formula	symmetry	system	theory	remark	result	measured
Li2 S4 Sn1 Th1	P2/m, No. 10	-	r2SCAN	-	energy above hull 83 meV/atom; cohesive energy 4.50 eV/atom; density 4.59 g/cm³; formation energy with spin-orbit coupling -1.470 eV/atom	-
Zn3MnTe4	P-43m	-	r2SCAN+rVV10	without LO-TO splitting	highest zone-center phonon frequency 202 cm⁻¹	-
wurtzite AlN	P63mc	-	HSE06	-	calculated least direct gap 5.62 eV; density 3.28 g/cm³; energy above competing phases -1506 meV/atom	band gap 6.2 eV (wurtzite, 300 K, direct), density 3.26 g/cm³ (wurtzite, 300 K)
Lu2 Pb1 Pd2	P4/mbm, No. 127	-	r2SCAN	-	permittivity at 633 nm (ε1) -2.2; permittivity at 633 nm (ε2) 19	-
ruthenium trioxide	P6322, No. 182	substitutional sulfur on the oxygen site (S(O)), 1 in every 18 substituted	PBEsol	-	density of states within about 0.4 eV of the Fermi level 0.492 states/eV per atom	-
a-Hf–Si–N–O (18.2 at.% Hf, 18.2 at.% Si, 18.2 at.% N and 45.5 at.% O)	-	substitutional platinum on the silicon site (Pt(Si))	HSE06	this method missed its lab check in oxides; a learned potential made the glass	standard deviation over sites of the vertical level above valence band (charge +1 to 0) 1.13 eV; standard deviation over sites of the vertical level above valence band (charge 0 to -1) 0.42 eV; standard deviation over sites of the vertical level above valence band (charge -1 to 0) 0.32 eV; standard deviation over sites of the vertical level above valence band (charge -1 to -2) 0.40 eV; standard deviation over sites of the vertical level above valence band (charge -2 to -1) 0.45 eV; standard deviation over sites of the vertical level above valence band (charge -3 to -2) 0.62 eV	-
Ag2HgSnTe2S2	C2	(100) surface	r2SCAN+rVV10	-	surface energy 0.32 J/m²	-
Ag1 Cu1 Sc4	P4/mmm, No. 123	substitutional cadmium on the copper site (Cd(Cu)), 1 in every 4 substituted	GAM	doubtful	net spin moment of the cell 0.013 μB	-
Li3NbO4	P2/c	-	r2SCAN	-	rms displacement at 298 K (O, a) 0.080 Å; rms displacement at 298 K (O, b) 0.082 Å; rms displacement at 298 K (O, c) 0.078 Å	-
Al4 Pd1 Rh1	P4/mmm, No. 123	superlattice with 1/1 periodicity	MACE-MPA-0 (machine-learned potential)	-	formation energy -0.64 eV per atom	-
Au3 Ga2 Sr2	Cmcm, No. 63	-	r2SCAN	-	nearest neighbours (Au–Ga) 2.66 Å; nearest neighbours (Sr–Au) 3.18 Å	-
ScCo2	P63/mmc	-	r2SCAN	-	magnetisation 0.69 T; spin polarisation at Fermi level -47 %	-
Sc5In2Bi	I4/mcm	-	r2SCAN	-	unscreened plasma energy of free electrons 2.06 eV; lowest plasmon 13.35 eV; plasmonic quality −ε1/ε2 at 633 nm 0.05; sunlight absorbed by an opaque piece 48 %; daylight through a 10 nm film 33 %; width of hyperbolic range 0.00 eV	-
ordered K0.5Na1.5Al2Se3	C2/m, No. 12	-	r2SCAN+rVV10 shifted to the HSE06 gap	-	refractive index at 589 nm (perpendicular to the ab plane) 2.39; refractive index at 589 nm (along a) 2.43; refractive index at 589 nm (along b) 2.43	-
Si1 W1(312)	P213, No. 198	-	r2SCAN	-	surface energy 2.60 J/m²	-
Ca1 Ga3 La1 S7	P21, No. 4	-	r2SCAN	-	mean phonon frequency (Ca) 135 cm-1; mean phonon frequency (La) 97 cm-1; mean phonon frequency (Ga) 189 cm-1; mean phonon frequency (S) 241 cm-1	-